First-principles data

Within r2SCAN, the Mössbauer signal from 119Sn nuclei in Pd7SnP2 in I4/mmm is found to have a δ(Sn) relative to CaSnO3 or SnO2 of 1.59 mm/s, a quadrupole splitting (QS) at the Sn site of -0.03 mm/s, a main component Vzz of the EFG tensor at Sn of 0.41 ×10²¹ V/m² and a quadrupole asymmetry parameter for tin of 0.00. Within r2SCAN, the Mössbauer signal from 119Sn nuclei in BaPdSn2 in R-3m is found to have a δ(Sn) relative to CaSnO3 or SnO2 of 2.02 mm/s, a quadrupole splitting (QS) at the Sn site of 0.16 mm/s, a main component Vzz of the EFG tensor at Sn of -1.90 ×10²¹ V/m² and a quadrupole asymmetry parameter for tin of 0.00. Within r2SCAN, the Mössbauer signal from 119Sn nuclei in Na5SnP3 in P21/c is found to have a δ(Sn) relative to CaSnO3 or SnO2 of 1.54 mm/s, a quadrupole splitting (QS) at the Sn site of 0.66 mm/s, a main component Vzz of the EFG tensor at Sn of -7.26 ×10²¹ V/m² and a quadrupole asymmetry parameter for tin of 0.77. The Mössbauer signal from 119Sn nuclei in CaPtSn in Pnma was studied in r2SCAN, where its δ(Sn) relative to CaSnO3 or SnO2 equals 1.73 mm/s, its quadrupole splitting (QS) at the Sn site equals -0.89 mm/s, its main component Vzz of the EFG tensor at Sn equals 10.5 ×10²¹ V/m² and its quadrupole asymmetry parameter for tin equals 0.36. Within r2SCAN, the 119Sn Mössbauer spectrum of Cu4ZnSn in F-43m is found to have a δ(Sn) relative to CaSnO3 or SnO2 of 1.70 mm/s and a quadrupole splitting (QS) at the Sn site of 0.00 mm/s. The 119Sn Mössbauer spectrum of ZrNiPdSn in F-43m was studied in r2SCAN, where its δ(Sn) relative to CaSnO3 or SnO2 equals 1.31 mm/s and its quadrupole splitting (QS) at the Sn site equals 0.00 mm/s. The Mössbauer signal from 119Sn nuclei in C18H18GeSn in P-1 was studied in r2SCAN+rVV10, where its δ(Sn) relative to CaSnO3 or SnO2 equals 1.34 mm/s, its quadrupole splitting (QS) at the Sn site equals -0.37 mm/s, its main component Vzz of the EFG tensor at Sn equals 4.48 ×10²¹ V/m² and its quadrupole asymmetry parameter for tin equals 0.08. The Mössbauer signal from 119Sn nuclei in body-centered cubic Sn was studied in r2SCAN, where its δ(Sn) relative to CaSnO3 or SnO2 equals 2.86 mm/s and its quadrupole splitting (QS) at the Sn site equals 0.00 mm/s.